First-principles data

Q: What does B3LYP give for Cs2CO3 [P21/c] (remark: it relaxed far from the starting structure)?
A: The unit cell volume is 555.1 Å³, the number of atoms in the cell is 24 and the volume per atom is 23.13 Å³.

Task: estimate the DFT-r2SCAN result for BaCrO3 [Pnma, no. 62].
Answer: unit cell volume (20 atoms) 325.4 Å³

Task: estimate the DFT-PBEsol result for Sc4SnGeS2 [P2/m].
Answer: unit cell volume (8 atoms) 154.9 Å³ and volume per atom 19.36 Å³

Q: What does DFT-HSE06 give for Zr2Sn [I4/mcm, no. 140]?
A: The unit cell volume is 272.5 Å³, the number of formula units Z is 4 and the volume per atom is 22.70 Å³.

Task: estimate the rMS-RPBEl result for HfPd6Cd [P4/mmm, no. 123].
Answer: unit cell volume (Z = 1) 126.4 Å³

Task: estimate the DFT-PBE result for Pd9In [Amm2, no. 38].
Answer: unit cell volume (Z = 2) 316.2 Å³ and volume per atom 15.81 Å³

Task: estimate the DFT-r2SCAN result for Sc3Zr4Pd4 [I4/mmm].
Answer: unit cell volume 432.5 Å³ and number of atoms in the cell 22

Q: What does DFT-r2SCAN give for CaY11Rh6Pt30 [P-3m1]?
A: The unit cell volume is 816.0 Å³ and the number of formula units Z is 1.

Task: estimate the DFT-r2SCAN result for Sr4Mn2Cr2O11 [I4mm, no. 107].
Answer: unit cell volume 455.2 Å³ and number of atoms in the cell 38

Task: estimate the DFT-PBE result for Mg6SiSn2 [Immm].
Answer: unit cell volume 442.9 Å³ and number of atoms in the cell 18

Task: estimate the DFT-PBEsol result for Sc2NiP [Amm2, no. 38].
Answer: unit cell volume (Z = 2) 130.0 Å³

Task: estimate the DFT-r2SCAN result for YCrMoN4 [P4122, no. 91].
Answer: unit cell volume 338.0 Å³ and number of formula units Z 4

Q: What does PET-OMAD-S (machine-learned potential) give for monoclinic copper germanium sulfide [Cc, no. 9]?
A: The unit cell volume (24 atoms) is 429.7 Å³.

Task: estimate the DFT-r2SCAN result for Ti2Sb2TeSe [Imm2, no. 44].
Answer: unit cell volume 268.1 Å³ and number of formula units Z 2

Q: What does Stillinger-Weber (force field) give for Cd2SSe [P3m1, no. 156]?
A: The unit cell volume is 104.9 Å³ and the number of formula units Z is 1.

Q: What does DFT (LDA) give for NaGeI3 [R3m, no. 160]?
A: The unit cell volume (hexagonal axes) is 578.3 Å³ and the number of formula units Z is 3.

Q: What does DFT-PBEsol give for GaAl2B2N5 [Imm2]?
A: The unit cell volume (Z = 2) is 172.2 Å³.

Task: estimate the DFT-PBE result for BeAl2C2 [P63mc].
Answer: unit cell volume (Z = 2) 102.1 Å³ and volume per atom 10.21 Å³

Task: estimate the SevenNet-0 (machine-learned potential) result for Co8Pt3 [C2/m, no. 12].
Answer: unit cell volume 271.9 Å³ and number of formula units Z 2

Q: What does DFT-PBEsol give for Al4PAs2Sb [Pmm2]?
A: The unit cell volume is 189.9 Å³ and the number of formula units Z is 1.

Task: estimate the DFT-PBEsol result for YAgGa [C2/m, no. 12].
Answer: unit cell volume (Z = 4) 244.5 Å³

Q: What does DFT-PBEsol give for Sr2MgCdAl8 [Immm]?
A: The unit cell volume is 525.3 Å³ and the number of formula units Z is 2.

Task: estimate the DFT-PBE result for CrTiO3 [R3c].
Answer: unit cell volume (hexagonal axes, Z = 6) 302.4 Å³ and volume per atom 10.08 Å³

Task: estimate the DFT-r2SCAN result for Ca2AuAs [Fm-3m].
Answer: unit cell volume (16 atoms) 377.9 Å³